DFT (r2SCAN) gives hexagonal Cu1 Mn2 Zn6 (No. 191) a ΔE_hull of 41 meV per atom, a cohesive energy of the solid of 2.20 eV atom⁻¹, a total density of states (TDOS) at E_F of 0.32 per eV per atom, a γ_band of 6.75 mJ/(mol K²) and a density of 7.52 g/cm3.
PBEsol+DMFT gives trigonal Ge2 La1 Ni2 Zr1 (No. 164) a Sommerfeld parameter γ of 10.626 mJ/(mol K²).